baddeleyite-type HfO₂, nearest-neighbor La_Hf–Sc_Hf pair
functional: HSE06
remark: the host may rearrange around La_Hf–Sc_Hf(+1); a lower state of La_Hf–Sc_Hf(+1) may be missing; the host may rearrange around La_Hf(+1)
binding energy (positive if they attract) (La_Hf(+1) + Sc_Hf(0) → La_Hf–Sc_Hf(+1)): 1.57 eV